Ta$_2$VPt in P4$_2$/mmc, tetragonal
functional: r2SCAN
n(Ta 5d) per atom summed over filled states: 4.1
DOS-weighted average of E − E$_F$ over occupied Ta 5d states: -2.65 eV
n(V 3d) per atom summed over filled states: 3.8
DOS-weighted average of E − E$_F$ over occupied V 3d states: -1.52 eV
n(Pt 5d) per atom summed over filled states: 8.7
DOS-weighted average of E − E$_F$ over occupied Pt 5d states: -4.57 eV